Computed values

ordered Mg₀.₅Cd₀.₅Te (space group I4̄2d), vacancy on the tellurium sublattice (V_Te) / r2SCAN+rVV10 with HSE06 band edges (remark: further charges may be stable) / 0–0 transition energy for hole capture starting from charge state +1 1.55 eV / average phonon energy ⟨ħω⟩ for hole trapping at a defect of charge +1 10 meV / crossing-point barrier for nonradiative multiphonon hole capture by the center in charge state +1 0.06 eV
Ga₂BiS₄ (space group P4/nnc), vacancy on the gallium sublattice (V_Ga), site 4d at 0.25 0.75 0 / r2SCAN with HSE06 band edges (remark: further charges may be stable) / 0–0 transition energy for hole capture starting from charge state -2 1.87 eV / lattice reorganization energy λ (h⁺ capture, initial q = -2) 1.20 eV / average phonon energy ⟨ħω⟩ for hole trapping at a defect of charge -2 9 meV / Huang–Rhys factor (lower bound) for hole capture in the -2 charge state 140.6 / crossing-point barrier for nonradiative multiphonon hole capture by the center in charge state -2 0.09 eV / photoluminescence peak energy for radiative recombination of a valence-band hole with the defect in charge state -2 0.67 eV